Simulation summary

Within r2SCAN+U, HfVO$_{4}$ (space group P2/c, #13) is found to have a field gradient Vzz (Hf) of -16.1 ×10²¹ V/m², a field gradient's asymmetry (Hf) of 0.73, a quadrupole coupling size (Hf) of 1309 MHz, a highest NQR line (Hf) of 265 MHz, a field gradient Vzz (V) of 4.73 ×10²¹ V/m² and a field gradient's asymmetry (V) of 0.49. Within r²SCAN, Cu$_{2}$AlSe$_{2}$S (space group Cc, #9) is found to have a field gradient Vzz (Al) of -1.05 ×10²¹ V/m², a field gradient's asymmetry (Al) of 0.70, a quadrupole coupling size (Al) of 3.71 MHz, a highest NQR line (Al) of 1.03 MHz, a field gradient Vzz (S) of 1.82 ×10²¹ V/m² and a field gradient's asymmetry (S) of 0.40. Within r²SCAN, CrVO4-type InPO4 (space group Cmcm) is found to have a field gradient Vzz (In) of 15.8 ×10²¹ V/m², a field gradient's asymmetry (In) of 0.30, a quadrupole coupling size (In) of 294 MHz, a highest NQR line (In) of 48.7 MHz, a field gradient Vzz (P) of -2.61 ×10²¹ V/m² and a field gradient's asymmetry (P) of 0.62. Fe$_{2}$Ni$_{9}$Ag (space group P4/mmm, #123) was studied in r²SCAN, where its field gradient Vzz (Fe) equals -0.32 ×10²¹ V/m² and its field gradient's asymmetry (Fe) equals 0.00. La2Pd4As3P (space group P-4m2) was studied in r²SCAN, where its field gradient Vzz (La) equals -2.60 ×10²¹ V/m², its field gradient's asymmetry (La) equals 0.04, its quadrupole coupling size (La) equals 12.9 MHz, its highest NQR line (La) equals 2.77 MHz, its field gradient Vzz (P) equals -4.20 ×10²¹ V/m² and its field gradient's asymmetry (P) equals 0.00. Tl3GeF7 (space group Cm) was studied in r2SCAN+rVV10, where its field gradient Vzz (Ge) equals 0.38 ×10²¹ V/m², its field gradient's asymmetry (Ge) equals 0.98, its quadrupole coupling size (Ge) equals 1.78 MHz and its highest NQR line (Ge) equals 0.272 MHz. Within r²SCAN, YCo$_{3}$Si$_{2}$ (space group P6/mmm, #191) is found to have a field gradient Vzz (Y) of 4.26 ×10²¹ V/m², a field gradient's asymmetry (Y) of 0.00, a field gradient Vzz (Co) of -2.90 ×10²¹ V/m², a field gradient's asymmetry (Co) of 0.04, a quadrupole coupling size (Co) of 29.5 MHz and a highest NQR line (Co) of 6.31 MHz. Within r²SCAN, Fe$_{4}$Ni$_{5}$ (space group Immm, #71) is found to have a field gradient Vzz (Fe) of 0.91 ×10²¹ V/m² and a field gradient's asymmetry (Fe) of 0.51. MgTi$_{3}$N (space group Pm$\bar{3}$m, #221) was studied in r²SCAN, where its field gradient Vzz (Mg) equals 0.00 ×10²¹ V/m², its field gradient Vzz (Ti) equals -7.70 ×10²¹ V/m², its field gradient's asymmetry (Ti) equals 0.00, its quadrupole coupling size (Ti) equals 46.0 MHz, its highest NQR line (Ti) equals 9.85 MHz and its field gradient Vzz (N) equals 0.00 ×10²¹ V/m². BaSrBiSbO$_{6}$ (space group P$\bar{1}$, #2) was studied in r²SCAN, where its field gradient Vzz (Ba) equals -5.92 ×10²¹ V/m², its field gradient's asymmetry (Ba) equals 0.56, its quadrupole coupling size (Ba) equals 33.8 MHz, its highest NQR line (Ba) equals 17.7 MHz, its field gradient Vzz (Sr) equals -6.14 ×10²¹ V/m² and its field gradient's asymmetry (Sr) equals 0.25. Within r²SCAN, ThCoSn (space group P$\bar{6}$2m, #189) is found to have a field gradient Vzz (Th) of -14.2 ×10²¹ V/m², a field gradient's asymmetry (Th) of 0.37, a quadrupole coupling size (Th) of 1068 MHz, a highest NQR line (Th) of 313 MHz, a field gradient Vzz (Sn) of 7.85 ×10²¹ V/m² and a field gradient's asymmetry (Sn) of 0.40. Within r²SCAN, LaZn$_{2}$Al (space group Cmcm, #63) is found to have a field gradient Vzz (La) of 2.88 ×10²¹ V/m², a field gradient's asymmetry (La) of 0.92, a quadrupole coupling size (La) of 14.4 MHz, a highest NQR line (La) of 2.80 MHz, a field gradient Vzz (Zn) of -2.26 ×10²¹ V/m² and a field gradient's asymmetry (Zn) of 0.12. Within r²SCAN, BaYZn3GaO7 (space group P63mc) is found to have a field gradient Vzz (Ba) of -2.31 ×10²¹ V/m², a field gradient's asymmetry (Ba) of 0.00, a quadrupole coupling size (Ba) of 13.2 MHz, a highest NQR line (Ba) of 6.60 MHz, a field gradient Vzz (Y) of 0.164 ×10²¹ V/m² and a field gradient's asymmetry (Y) of 0.00. Ba2MgB2S6 (space group R-3m) was studied in r²SCAN, where its field gradient Vzz (S) equals -9.10 ×10²¹ V/m², its field gradient's asymmetry (S) equals 0.93, its quadrupole coupling size (S) equals 15.3 MHz and its highest NQR line (S) equals 8.67 MHz. TlBaVSe$_{4}$ (space group P2$_{1}$/m, #11) was studied in r2SCAN+rVV10, where its field gradient Vzz (Tl) equals 2.10 ×10²¹ V/m², its field gradient's asymmetry (Tl) equals 0.03, its field gradient Vzz (Ba) equals -5.76 ×10²¹ V/m², its field gradient's asymmetry (Ba) equals 0.73, its quadrupole coupling size (Ba) equals 32.9 MHz and its highest NQR line (Ba) equals 17.8 MHz. Sc$_{5}$ZrIn$_{4}$ (space group P4/mmm, #123) was studied in r²SCAN, where its field gradient Vzz (Zr) equals 1.22 ×10²¹ V/m², its field gradient's asymmetry (Zr) equals 0.00, its quadrupole coupling size (Zr) equals 5.20 MHz and its highest NQR line (Zr) equals 1.56 MHz.